Compound  Space group  Theory  Remark  Result
K3V2AsO8  P1  r²SCAN  -  net magnetic moment 0.00 μB/formula unit
triclinic ClISi  P-1, triclinic  rev-vdW-DF2  -  magnetic moment per formula unit 0.00 μB
monoclinic barium metatantalate  C2/m, monoclinic  r2SCANh  -  total magnetic moment 0.00 μB per formula unit
cubic CdCu3O12Ti4  Im-3, cubic  r2SCANh  in its own antiferromagnetic order  magnetic moment 0.00 μB per formula unit
orthorhombic SiZr6  Fmmm, orthorhombic  r²SCAN  -  net moment 0.00 μB/formula unit
C15 Al2Pu  -  WC  not the ground state  net magnetic moment 5.49 μB per formula unit
tetragonal Cu4MgMnZn2  P4/mmm, tetragonal  AM05  -  total spin moment per formula unit 0.00 μB
Magnéli phase tetratitanium heptoxide  -  r²SCAN  -  total magnetic moment 1.99 μB per formula unit
tetragonal Hf4Mn5Y  P4/mmm, tetragonal  MVS  another spin order may be lower  total magnetic moment 12.72 μB per formula unit
monoclinic CoIr2O6  C2/c, monoclinic  PBE+U  another spin order may be lower  total magnetic moment per formula unit 3.00 μB
inverse Heusler Mn2RuSn  F-43m  LDA (VWN)  other calculations of this phase find no net moment  net magnetic moment 6.76 μB per formula unit
ScZrCu2As3  P21/m  r²SCAN  -  total spin moment per formula unit 0.00 μB
orthorhombic Co2IrMn2Ta  Pmma, orthorhombic  PBE  -  magnetic moment 0.00 μB per formula unit
cubic CoGaHfRh  F-43m, cubic  PBEsol  other calculations of this phase find no net moment  total magnetic moment per formula unit 0.89 μB
orthorhombic BaPb3Pd5  Cmcm, orthorhombic  r²SCAN  -  net magnetic moment 0.00 μB/formula unit
tetragonal CoGa5Li  P4/mmm, tetragonal  r²SCAN  -  total spin moment per formula unit 0.00 μB